Task: estimate the r2SCAN+SOC result for p-type carriers in calcium molybdenum nitride (Ca5Mo2N7) (#2) (remark: The undoped crystal's own electrons and holes change the coefficient by 10 μV/K or more up to 10¹⁸ per cm³ at 900 K, and the second set's often at heavier doping and lower temperature too. Those values hang on the gap, and on giving electrons and holes the same relaxation time. r2SCAN usually makes a gap too narrow. HSE06 gives these bands a gap of 2.20 eV; The holes are so heavy that they may hop rather than move in bands, which the calculation assumes).
Answer: absolute Seebeck coefficient S(T = 600 K) at doping level N = 1e+18 cm⁻³ 706 μV K⁻¹, absolute Seebeck coefficient S(T = 600 K) at doping level N = 1e+19 cm⁻³ 507 μV K⁻¹, absolute Seebeck coefficient S(T = 600 K) at doping level N = 1e+20 cm⁻³ 307 μV K⁻¹ and absolute Seebeck coefficient S(T = 600 K) at doping level N = 1e+21 cm⁻³ 94 μV K⁻¹

Q: What does r2SCAN+U give for tetragonal Cr2CuO4 (#141)?
A: The Λ50 (r2SCAN+U phonon BTE, 300 K) is 22.7 nm, the four-phonon scattering fraction for heat-carrying modes at 300 K from the Boltzmann transport equation with r2SCAN+U is 9.5 % and the κL/κL,bulk for 50 nm grains at 300 K (r2SCAN+U) is 58.1 %.

Task: estimate the HISS result for the (010) surface of Hf2N2Se (Immm) (12.3 Å film).
Answer: E_vac − E_VBM 6.14 eV

Q: What does r2SCAN+rVV10 give for amorphous IGTO (In:Ga:Sn = 66:23:11) (remark: a learned potential made the glass)?
A: The gravimetric density is 6.570 g cm⁻³, the modulus of elasticity is 114.557 GPa, the cation coordination number (mean) is 5.428, the average bond length is 2.097 angstrom and the energy of formation is -1.835 eV per atom.

Q: What does r2SCAN+U and HSE06 give for ZnCoTeO6 (P-31c)?
A: The ε∞ is 5.36, the ε_ion is 8.55, the optical index n is 2.32, the Δn is 0.444, the normal-incidence reflectance below the band gap is 0.157 and the electronic part of the polarisability (αel) is 13.4 Å³ per formula unit.

Q: What does r2SCAN+rVV10 give for P-4m2 Si3Ge(110) [diamond structure (100)] on I-4 Cu2ZnSnSe4(100)?
A: The shortest interatomic distance across the interface is 2.23 angstrom and the interface dipole barrier is -0.94 eV.

Task: estimate the r2SCAN result for the (110) facet of HPS2 (#33).
Answer: surface energy per unit area 0.05 J/m^2

Task: estimate the r2SCAN+rVV10 result for cesium thorium telluride (Cs2ThTe3) (#12).
Answer: mean Cs Bader volume 41.0 Å3, mean Th Bader volume 25.0 Å3 and mean Te Bader volume 53.5 Å3

Task: estimate the r2SCAN+rVV10 result for Ru5Si3(010) on Cu2HgGeS4(110) (remark: this method failed a lab check: work of separation).
Answer: work of separation 2.49 J/m^2

Q: What does HSE06 give for magnesium lutetium oxide (MgLu3O) (#221) (+3% equibiaxial strain in (111))?
A: The lowest Γ-point phonon frequency excluding acoustic modes (imaginary reported as negative) is 95.06 cm-1.

Task: estimate the r2SCAN+rVV10 result for Na3BaSr2As2P (Amm2).
Answer: minimum Na–P interatomic distance 2.91 angstrom, minimum Na–As interatomic distance 2.99 angstrom, minimum Sr–P interatomic distance 3.18 angstrom and minimum Ba–P interatomic distance 3.28 angstrom

Task: estimate the CHGNet 0.3.0 (machine-learned potential) result for the (10-10) facet of sodium thallium chromium chloride (NaTl2CrCl6) (#164) (17.9 Å thick film).
Answer: surface energy per unit area 0.04 J/m^2

Q: What does MACE-MPA-0 (machine-learned potential) give for Ca2La2Pd2CuAg (Cm) (at 0.5 GPa)?
A: The average volume per atom is 25.4 Å^3/atom.

Task: estimate the r2SCAN+U result for CrPaSi2O8 (I-4m2).
Answer: size of the spin moment per chromium atom with spin-orbit interaction included 2.57 μB

Q: What does r2SCAN give for yttrium hafnium phosphide (Y4HfP5) (#139)?
A: The elastic constant C11 is 189 GPa, the elastic constant C12 is 79.0 GPa, the elastic constant C13 is 31.6 GPa, the elastic constant C33 is 237 GPa, the elastic constant C44 is 56.3 GPa and the elastic constant C66 is 101 GPa.

Q: What does MACE-MPA-0 (machine-learned potential) give for barium copper oxide (Ba2CuO3) (#71) (+1.5% equibiaxial strain in (001))?
A: The strain-induced change in total energy is 3.110 meV/atom and the direction-averaged in-plane stress σip (positive for tension) is 1.840 GPa.

Q: What does r2SCAN give for copper zirconium titanium oxide (CuZrTiO5) (#19) (T = 600 K)?
A: The median phonon mean free path for heat conduction is 8.8 nm, the median speed of heat-carrying phonons is 3.2 km s⁻¹ and the median phonon scattering time for heat-carrying modes is 2.8 ps.

Task: estimate the r2SCAN result for MgAg2Au5 intermetallic (#139).
Answer: G 30.7 GPa, modulus of elasticity 85.1 GPa, Poisson ratio 0.39, volumetric mass density 14.7 g cm⁻³, incompressibility K 127 GPa and universal anisotropy index A^U 0.62

Q: What does r2SCAN+rVV10 give for palladium selenide (PdSe2) (#64)?
A: The Pd 4d electron count per atom (filled states) is 8.7, the normalized first moment of the occupied Pd 4d projected density of states about EF is -4.19 eV, the Se 4p electron count per atom (filled states) is 4.3 and the normalized first moment of the occupied Se 4p projected density of states about EF is -3.51 eV.

Q: What does r2SCAN give for ScMgCu10 intermetallic (#47)?
A: The Sc 3d electron count per atom (filled states) is 1.8, the normalized first moment of the occupied Sc 3d projected density of states about EF is -2.45 eV, the Cu 3d electron count per atom (filled states) is 9.8 and the normalized first moment of the occupied Cu 3d projected density of states about EF is -3.22 eV.

Q: What does BEEF-vdW give for calcium platinum oxide (Ca2PtO4) (#65)?
A: The average volume per atom is 15.0 Å^3/atom.

Q: What does r2SCAN give for Bi4MgO28P8 (#1)?
A: The total ms (with SOC) is 1.19 μB per formula unit.

Task: estimate the r2SCAN result for Ta2MnPt9 (P4/mmm).
Answer: G 113 GPa, modulus of elasticity 295 GPa, Poisson ratio 0.31, volumetric mass density 19.4 g cm⁻³, incompressibility K 254 GPa and universal anisotropy index A^U 0.22

Task: estimate the r2SCAN result for ScZr5Ru4 intermetallic (#123).
Answer: reflectance at 450 nm 48 %, reflectance at 550 nm 53 %, reflectance at 633 nm 54 % and reflectance at 650 nm 54 %

Q: What does MACE-MPA-0 (machine-learned potential) give for CaGePd2Si (#129) (remark: without LO-TO splitting)?
A: The ω_max(Γ) is 303 cm-1.

Task: estimate the r2SCAN+U result for copper magnesium cobalt oxide (CuMg14CoO16) (#47).
Answer: minimum Cu–O interatomic distance 2.04 angstrom, minimum Mg–O interatomic distance 2.04 angstrom and minimum Co–O interatomic distance 2.09 angstrom

Task: estimate the r2SCAN+U result for NiCrF6 (R-3).
Answer: square root of the c-axis mean-square displacement (MSD) of Ni at 298 K 0.079 angstrom, rms thermal displacement of Ni atoms normal to the c axis at 298 K 0.081 angstrom, square root of the c-axis mean-square displacement (MSD) of Cr at 298 K 0.071 angstrom, rms thermal displacement of Cr atoms normal to the c axis at 298 K 0.075 angstrom, square root of the c-axis mean-square displacement (MSD) of F at 298 K 0.107 angstrom and rms thermal displacement of F atoms normal to the c axis at 298 K 0.103 angstrom

Task: estimate the r2SCAN result for MgNiRhZn intermetallic (#216).
Answer: minimum Mg–Ni interatomic distance 2.58 angstrom, minimum Mg–Rh interatomic distance 2.58 angstrom and minimum Ni–Zn interatomic distance 2.58 angstrom

Task: estimate the r2SCAN+U result for the (110) surface of LaMn2O5 (Pbam) (ending in 2 O over Mn, La, 4 O, La, Mn, 2 O, Mn, 2 O, La and 4 O, from the bulk band edges).
Answer: E_vac − E_VBM 5.72 eV

Task: estimate the HSE06+SOC result for n-type conduction in F7SiY (#4) (remark: The electrons are so heavy that they may hop rather than move in bands, which the calculation assumes).
Answer: absolute Seebeck coefficient S(T = 600 K) at doping level N = 1e+18 cm⁻³ -776 μV K⁻¹, absolute Seebeck coefficient S(T = 600 K) at doping level N = 1e+19 cm⁻³ -577 μV K⁻¹, absolute Seebeck coefficient S(T = 600 K) at doping level N = 1e+20 cm⁻³ -379 μV K⁻¹ and absolute Seebeck coefficient S(T = 600 K) at doping level N = 1e+21 cm⁻³ -180 μV K⁻¹

Q: What does r2SCAN give for magnesium cadmium zinc oxide (MgCdZnO3) (#156)?
A: The effective mass of electrons is 0.23 mₑ.

Task: estimate the r2SCAN result for LaAuO (P4/nmm).
Answer: lowest Γ-point phonon frequency excluding acoustic modes (imaginary reported as negative) 39.95 cm-1, κl,avg (300 K) 2.183 W/m·K, lattice thermal conductivity perpendicular to the c axis at 300 K 2.963 W/m·K, lattice thermal conductivity parallel to c (300 K) 0.623 W/m·K and directionally averaged lattice thermal conductivity at 300 K without isotope scattering 2.189 W/m·K